DFT results

| formula | space group | method | other spins edge below the valence band top [eV] | other spins edge above the conduction band bottom [eV] |
|---|---|---|---|---|
| EuB2Se4 | I422 | r²SCAN | 1.65 | 0.21 |
| Ac5Pu2S12 | C2/m, No. 12 | r²SCAN+rVV10 | 0.18 | 0.35 |
| Na5Li4Ti5O14 | P1 | r²SCAN+U | 2.77 | 0.02 |
| Fe2OF3 | C2, No. 5 | r²SCAN+U | 1.43 | 2.42 |
| Li2PaUN4 | I-4m2, No. 119 | r²SCAN | 1.12 | 0.37 |
| Ag3NiF6 | P21/c, No. 14 | r²SCAN+U | 0.01 | 1.83 |
| RbPu2Cl5 | I4/mcm, No. 140 | r²SCAN+U | 4.76 | 1.06 |
| litidionite (KNaCuSi4O10) | - | r²SCAN+U | 0.32 | 1.69 |